Calculated properties

Compound & Symmetry & System & Functional & Result \\
\hline
Ta$_3$Pd$_2$ & I4/mmm & - & BEEF-vdW & DOS within ~0.2 eV of E$_F$ 0.710 states/eV per atom \\
Ta$_4$GaC$_2$As & P$\bar{6}$m2 & - & SOGGA & DOS within ~0.2 eV of E$_F$ 0.317 states/eV per atom \\
CaZn2SnSi & I-4m2 & - & DFT-PBEsol & DOS within ~0.2 eV of E$_F$ 0.162 states/eV per atom; direction-averaged Drude plasma frequency 5.349 eV; Drude ħω_p (ab-plane component) 6.410 eV; bare c-axis plasma frequency ω$_p$,c 1.916 eV; orientation-averaged ρλ product 18.30 10⁻¹⁶ Ω m²; product of resistivity and electron mean free path in the ab plane 12.89 10⁻¹⁶ Ω m² \\
TiGa2 & Cmmm & +1.2% uniaxial strain along [010] & r2SCAN-L & DOS within ~0.2 eV of E$_F$ 0.422 states/eV per atom \\